{"compound": "AlP₀.₃₇₅As₀.₆₂₅/Al₀.₅₆₂₅In₀.₄₃₇₅P heterojunction (substrate: GaAs(001))", "method": "HSE06 + spin-orbit coupling", "hole barrier from the first layer into the second [eV]": 0.133, "calculated first layer's gap [eV]": 1.935, "calculated second layer's gap [eV]": 2.177}